Calculated properties

amorphous Ta39Nb31Hf18Ge12 oxide / r²SCAN+rVV10 (remark: a learned potential made the glass) / mass density (ρ): 6.24 g/cm^3
O3PbV [P2_1/m, #11] / r²SCAN+U / calculated density: 6.82 g/cm^3
Ti2CN [R-3m] / r²SCAN / calculated density: 5.16 g/cm^3 / formation energy ΔEcp relative to the most competing phases: 8 meV/atom / cohesive energy Ec: 6.94 eV atom⁻¹ / N(EF): 0.33 per eV per atom
Ba3Ca4O24Re8Sr [P1, #1] / HSE06 / calculated density: 5.62 g/cm^3 / formation energy ΔEcp relative to the most competing phases: 86 meV/atom
a-Cu66Ni19P15 (at.%) / r²SCAN (remark: a learned potential made the glass) / mass density (ρ): 8.186 g/cm^3 / average coordination number: 11.82 / average bond distance: 2.522 angstrom / energy of formation from the elements: -0.063 eV atom⁻¹
Li2Mg3P4Sn [I-42m, #121] / r²SCAN / calculated density: 2.60 g/cm^3 / cohesive energy Ec: 3.19 eV atom⁻¹
BaLaSn [I4/mmm, #139] / PBEsol / calculated density: 5.74 g/cm^3 / formation energy ΔEcp relative to the most competing phases: 55 meV/atom / N(EF): 0.79 per eV per atom
CaFeBN [P4/nmm] / r²SCAN / calculated density: 4.14 g/cm^3
Hg3MgTe4 [P-4m2, #115] / HSE06 / calculated density: 6.753 g/cm^3 / average nearest-neighbor distance: 2.825 angstrom / lattice parameter a: 4.635 angstrom / length of lattice vector c: 13.01 angstrom / ⟨d⟩ from the Hg site to its 4 NNs: 2.842 angstrom
La2Rh3IrAs4 [P-4m2] / r²SCAN / calculated density: 9.63 g/cm^3
BFeTb [Pnma, #62] / r²SCAN / calculated density: 8.05 g/cm^3 / formation energy ΔEcp relative to the most competing phases: 151 meV/atom / N(EF): 0.58 per eV per atom
As6Sc8Se [Fm-3m, #225] / r²SCAN / calculated density: 4.62 g/cm^3 / formation energy ΔEcp relative to the most competing phases: 59 meV/atom / cohesive energy Ec: 4.96 eV atom⁻¹ / N(EF): 0.35 per eV per atom